| Formula | Space group | Case | Method | Result | lab value |
|---|---|---|---|---|---|
| BaI$_2$ | Fm-3m | - | r2SCAN+rVV10 | heat of formation -2.06 eV per atom | BaI2 (Pnma): formation enthalpy -602 kJ/mol (298 K) |
| Al2GaInN4 | I-42m | - | GGA-PBEsol | lowest zone-center optical phonon frequency (negative if imaginary) 173.3 cm^-1; average κ$_L$ at 300 K 79.42 W/(m·K); in-plane (⊥ c) lattice thermal conductivity at 300 K 89.09 W/(m·K); lattice thermal conductivity κ$_L$ along c at 300 K 60.07 W/(m·K); mean κ$_{lat}$ of the monoisotopic crystal at T = 300 K 80.84 W/(m·K) | - |
| InGaS$_2$ | P-3m1 | freestanding sheet, 2 layers | PBE+D3(BJ) | cleavage energy 0.29 J m-2 | - |
| HfZr$_3$S$_8$ | P-3m1 | freestanding sheet, 1 layer | PBE+D3(BJ) | cleavage energy 0.41 J m-2 | - |